Computed values

Q: What does r2SCAN give for Ga2(HPO3)3·4H2O (P2_1)?
A: The electron effective mass for density of states calculations is 1.5 m₀, the effective density of states at the conduction band edge at 300 K is 4.8e+19 cm⁻³, the energy of the next conduction band above the lowest one is 0.66 eV, the effective mass (holes) is 30 m₀, the hole DOS mass m_dh is 20 m₀ and the N_v at 300 K is 2.3e+21 cm⁻³.

Task: estimate the r2SCAN+SOC result for CuBiCaS3 (P2_1/m) (remark: The undoped crystal's own electrons and holes change the coefficient by 10 μV/K or more up to 10¹⁹ per cm³ at 600 K and up to 10²⁰ at 900 K, and the second set's often at heavier doping and lower temperature too. Those values, of which some even have their sign reversed, hang on the gap, and on giving electrons and holes the same relaxation time. r2SCAN usually makes a gap too narrow. HSE06 gives these bands a gap of 1.22 eV).
Answer: undoped Seebeck coefficient at 300 K -333 uV/K, undoped Seebeck coefficient at 600 K -140 uV/K and undoped Seebeck coefficient at 900 K -78 uV/K

Q: What does r2SCAN0 give for Eu (europium) (Im-3m)?
A: The volume per atom is 49.1 Å³ per atom.

Task: estimate the r2SCAN+rVV10 result for GaAsHI (P3m1).
Answer: magnetic moment per atom 0.00 μB/atom

Q: What does r2SCAN give for SnAuBa (P-6m2)?
A: The calculated E_g^SOC is 0.00 eV.

Task: estimate the PET-OMAD-S (machine-learned potential) result for Ga4Pt3Sr (P4/mmm) (remark: without LO-TO splitting).
Answer: maximum zone-center phonon frequency (no LO-TO splitting) 195 cm-1

Q: What does r2SCAN give for Au2Ni3Ba (P6/mmm)?
A: The highest Ni NQR frequency is 4.52 MHz.

Task: estimate the r2SCAN result for YNi2Cu3 (P6/mmm).
Answer: perceptual lightness L* 81, a* value -2, b* value 0.00 and chroma C* 2

Task: estimate the r2SCAN+SOC result for Mn2Pd6B (Fm-3m).
Answer: orbital moment of Mn for a-axis magnetisation 0.005 μB and orbital moment of Pd for a-axis magnetisation 0.004 μB

Task: estimate the HSE06+SOC result for CuGaTeSe (Cc).
Answer: intrinsic charge-carrier density (n_i, 900 K) 7.3e+15 cm⁻³

Task: estimate the r2SCAN result for Pt3PdSr2Ge4 (P-4m2).
Answer: unscreened intraband plasma energy 4.62 eV, lowest unscreened intraband plasma energy over electric-field directions 2.83 eV, energy of the lowest plasmon mode 13.22 eV, LSPR quality factor −ε′/ε″ (λ = 633 nm) 0.90, solar absorptance α_s (opaque) 35 % and VLT (10 nm film) 40 %

Q: What does r2SCAN give for Au2Cu2Ni (C2/m)?
A: The stiffness matrix element C44 is 50.3 GPa, the stiffness matrix element C55 is 39.6 GPa, the stiffness matrix element C66 is 71.2 GPa, the stiffness matrix element C15 is 23.6 GPa, the stiffness matrix element C25 is -9.9 GPa and the stiffness matrix element C35 is -10.6 GPa.